First-principles data

Formula & Symmetry & Theory & Remark & Result \\
\hline
C15 CePt$_2$ & - & r2SCAN+D3 & - & conventional cell volume (Z = 8) 459.8 Å³ \\
Mg$_3$RuPd$_2$Sn$_3$ intermetallic & P$\bar{6}$2m, No. 189 & r²SCAN & - & unit cell volume 167.0 Å³; number of atoms in the cell 9; volume per atom 18.55 Å³ \\
copper cadmium indium sulfide (CuCd$_2$InS$_4$) & I$\bar{4}$2m, No. 121 & rev-vdW-DF2 & - & conventional cell volume (16 atoms) 380.3 Å³; volume per atom 23.77 Å³ \\
Sn$_4$Sb$_2$BrCl & P2/m, No. 10 & MACE-MPA-0 (machine-learned potential) & - & cell volume V 251.0 Å³; number of atoms in the cell 8 \\
Ti$_3$Sn intermetallic & Pmmn, No. 59 & GGA-PBEsol & - & unit cell volume (8 atoms) 138.8 Å³ \\
gallium titanium vanadium oxide (GaTi$_2$VO$_8$) & Pc, No. 7 & r2SCAN+rVV10 & - & unit cell volume 475.2 Å³; number of atoms in the cell 48 \\
strontium cobalt iridium oxide (Sr$_2$CoIrO$_6$) & P$\bar{1}$, No. 2 & r2SCAN+U & - & volume of the conventional unit cell 123.0 Å³; number of formula units Z 1 \\
NbW intermetallic & Cmmm, No. 65 & MACE-MPA-0 (machine-learned potential) & - & unit cell volume 68.03 Å³; number of atoms in the cell 4 \\
calcium copper zinc germanide (Ca$_2$CuZn$_4$Ge$_3$) & P$\bar{4}$m2, No. 115 & r²SCAN & - & cell volume (10 atoms) 182.5 Å³ \\
MgPdTe & F-43m & r²SCAN & - & unit-cell volume (12 atoms) 257.4 Å³; volume per atom 21.45 Å³ \\
lithium beryllium boride (Li$_2$BeB) & P2$_1$/m, No. 11 & GGA-PBE & - & cell volume 102.4 Å³; number of formula units Z 2 \\
lacunar spinel GaV$_4$S$_8$ & F$\bar{4}$3m, No. 216 & GGA-PBE & - & unit cell volume 920.4 Å³; number of formula units Z 4 \\
SnGe$_2$C & P3m1, No. 156 & r2SCAN+rVV10 & - & cell volume 73.23 Å³; number of formula units Z 1; volume per atom 18.31 Å³ \\
silver tin antimonide (Ag$_3$Sn$_2$Sb) & P4/mmm, No. 123 & PET-OMat-S (machine-learned potential) & - & unit cell volume (6 atoms) 135.5 Å³ \\
trinickel silicide & Pm$\bar{3}$m, No. 221 & rev-vdW-DF2 & - & conventional cell volume (4 atoms) 42.45 Å³; volume per atom 10.61 Å³ \\
ZrTi$_2$Ni$_3$PdAs$_4$ & Pm, No. 6 & r²SCAN & - & unit cell volume (Z = 1) 170.6 Å³; volume per atom 15.51 Å³ \\
hafnium nickel silicide (Hf$_3$NiSi$_4$) & Pm, No. 6 & GGA-PBEsol & - & unit-cell volume 126.3 Å³; number of formula units Z 1 \\
magnesium lead selenide (Mg$_3$PbSe$_4$) & I$\bar{4}$2m, No. 121 & PET-OMAD-S (machine-learned potential) & - & cell volume V (Z = 2) 463.5 Å³ \\
Hf$_3$Nb$_3$Ru$_4$Ir$_2$ intermetallic & P4/mmm, No. 123 & r²SCAN & - & cell volume V 197.7 Å³; number of atoms in the cell 12; volume per atom 16.48 Å³ \\
yttrium scandium aluminum nitride (YScAlN$_3$) & Amm2, No. 38 & r²SCAN & - & unit-cell volume 289.3 Å³; number of formula units Z 4 \\
Ru3Co5 & Pmm2 & MACE-MPA-0 (machine-learned potential) & - & volume of the conventional unit cell 96.96 Å³; number of atoms in the cell 8 \\
In2Au4SbBi & Cccm & GGA-PBEsol & - & unit-cell volume 736.1 Å³; number of formula units Z 4; volume per atom 23.00 Å³ \\
titanium molybdenum germanide (TiMoGe$_4$) & F222, No. 22 & r²SCAN & - & unit cell volume (Z = 4) 371.8 Å³ \\
Cu$_3$AsTe$_4$ & Pmn2$_1$, No. 31 & GGA-PBEsol & - & unit cell volume 413.5 Å³; number of atoms in the cell 16 \\
Pd9In2Bi & P4/mmm & r²SCAN & - & cell volume V 196.4 Å³; number of formula units Z 1 \\
barium lanthanum sodium sulfide (BaLaNaS$_3$) & Cmcm, No. 63 & GGA-PBEsol & - & unit cell volume (24 atoms) 631.3 Å³; volume per atom 26.30 Å³ \\
pentaborane & I4mm, No. 107 & rev-vdW-DF2 & doubtful & unit-cell volume (28 atoms) 251.1 Å³ \\
LaTeF & R$\bar{3}$m, No. 166 & r²SCAN & - & volume of the conventional unit cell (hexagonal axes, Z = 6) 518.7 Å³ \\
cesium potassium mercury iodide (CsKHg$_2$I$_6$) & C222$_1$, No. 20 & GGA-PBE & - & unit cell volume 3672 Å³; number of formula units Z 4 \\
GeSiC$_2$ & P$\bar{6}$m2, No. 187 & PBEsol+D3(BJ)-ATM & - & conventional cell volume 55.53 Å³; number of formula units Z 1; volume per atom 13.88 Å³ \\
cesium zinc fluoride (Cs$_2$ZnF$_5$) & P4/mmm, No. 123 & GGA-PBEsol & - & cell volume (Z = 1) 167.8 Å³ \\
mercury zinc selenide (HgZnSe$_2$) & P3m1, No. 156 & TPSS & - & volume of the conventional unit cell (4 atoms) 106.6 Å³ \\